Calculated properties

crystal & symmetry & method & remark & result \\
\hline
tetragonal Ti-Co-Al compound TiCo4Al3 & I4/mmm & EAM (force field) & - & conventional cell volume (Z = 2) 215.3 Å³ \\
monoclinic W-Zn compound WZn & P2_1/m & DFT-PBEsol & - & conventional cell volume (4 atoms) 58.51 Å³ \\
rhombohedral Cs2SbBr6 & R-3m & DFT (r2SCAN) & - & conventional cell volume (hexagonal axes, Z = 6) 1992 Å³; volume per atom 36.89 Å³ \\
tetragonal Pd-Ag compound Pd5Ag4 & I4/m & EAM (force field) & - & conventional cell volume (Z = 2) 285.2 Å³ \\
cubic Cd3HgSe4 (cadmium mercury selenide) & P-43m & DFT-PBEsol & - & conventional cell volume 227.4 Å³; number of atoms in the cell 8; volume per atom 28.43 Å³ \\
tetragonal InGa2PSb2 & I-4m2 & DFT-PBEsol & - & conventional cell volume (12 atoms) 328.3 Å³; volume per atom 27.36 Å³ \\
orthorhombic Ca3NbO6 (calcium niobium oxide) & Cmc2_1 & DFT (r2SCAN) & - & conventional cell volume 588.4 Å³; number of formula units Z 4 \\
Fe3Pd5 & P4/mmm & EAM (force field) & - & conventional cell volume 109.3 Å³; number of formula units Z 1; volume per atom 13.67 Å³ \\
RuCo2NiSi8 & Pmmm & PET-OMat-S (machine-learned potential) & - & conventional cell volume (12 atoms) 163.0 Å³ \\
orthorhombic Ni-Sn compound Ni5Sn & Cmmm & hybrid DFT (HSE06) & - & conventional cell volume 141.6 Å³; number of formula units Z 2 \\
rhombohedral TiTaCN & R3m & PET-OMAD-S (machine-learned potential) & - & conventional cell volume (hexagonal axes, 12 atoms) 122.4 Å³ \\
monoclinic Ag4CdHf2OF12 & C2/m & r2SCAN+rVV10 & - & conventional cell volume 557.6 Å³; number of atoms in the cell 40; volume per atom 13.94 Å³ \\
monoclinic K2NiP (potassium nickel phosphide) & P2_1/m & r2SCAN+rVV10 & - & conventional cell volume 265.4 Å³; number of formula units Z 2 \\
rhombohedral La5P4Sb & R-3m & DFT (r2SCAN) & - & conventional cell volume (hexagonal axes) 876.6 Å³; number of formula units Z 3; volume per atom 29.22 Å³ \\
tetragonal Pb4SSe2Te & P-4m2 & HISS+SOC & - & conventional cell volume 321.7 Å³; number of formula units Z 1 \\
rhombohedral Ti3Mn6Al2Si2 (titanium manganese aluminum silicide) & R-3m & DFT-PBEsol & - & conventional cell volume (hexagonal axes, Z = 3) 470.7 Å³; volume per atom 12.07 Å³ \\
tetragonal Ba3Ti2SnO9 (barium titanium tin oxide) & P4/mmm & DFT-PBE & - & conventional cell volume (Z = 1) 203.6 Å³ \\
triclinic Ba5BiMo4O8F21 & P1 & DFT (r2SCAN) & - & conventional cell volume (39 atoms) 587.7 Å³; volume per atom 15.07 Å³ \\
monoclinic Cu2SiTe3 & Cm & hybrid DFT (HSE06) & - & conventional cell volume (Z = 2) 315.7 Å³; volume per atom 26.31 Å³ \\
orthorhombic La-Fe-Ag compound La2Fe2Ag & Cmmm & MACE-MPA-0 (machine-learned potential) & - & conventional cell volume (10 atoms) 228.2 Å³ \\
monoclinic Tl2Cr3O12 (thallium chromium oxide) & P2_1/c & r2SCAN+U & - & conventional cell volume 1104 Å³; number of formula units Z 4 \\
monoclinic MgZnTe2 (magnesium zinc telluride) & Cm & PET-OMat-S (machine-learned potential) & - & conventional cell volume 256.3 Å³; number of formula units Z 2 \\
tetragonal Cd-Ga compound CdGa3 & P4/mmm & PET-OMAD-S (machine-learned potential) & - & conventional cell volume 76.00 Å³; number of formula units Z 1 \\
YSc3O6 & P21/m & DFT (r2SCAN) & - & conventional cell volume (Z = 2) 230.2 Å³ \\
monoclinic Pd2TeSe3 & P2_1 & MACE-MPA-0 (machine-learned potential) & - & conventional cell volume 259.3 Å³; number of atoms in the cell 12 \\
orthorhombic Sc-Ti compound ScTi & Pmma & DFT (LDA) & - & conventional cell volume 75.61 Å³; number of atoms in the cell 4 \\
cubic In4Bi3Sb (indium bismuth antimonide) & P-43m & DFT (LDA) & - & conventional cell volume 284.6 Å³; number of formula units Z 1 \\
tetragonal YNi2B2C & I4/mmm & DFT (r2SCAN) & - & conventional cell volume (Z = 2) 128.9 Å³; volume per atom 10.74 Å³ \\
trigonal Hg2Cd4S3Se3 & P3m1 & Stillinger-Weber (force field) & - & conventional cell volume 315.9 Å³; number of formula units Z 1 \\
trigonal Ru-Ir compound RuIr & P3m1 & MACE-MPA-0 (machine-learned potential) & - & conventional cell volume (Z = 4) 112.9 Å³ \\
rock-salt InN & Fm-3m & DFT-PBEsol & doubtful & conventional cell volume (Z = 4) 100.6 Å³ \\
Au2BiSn & P-6m2 & DFT (r2SCAN) & - & conventional cell volume (Z = 1) 98.06 Å³ \\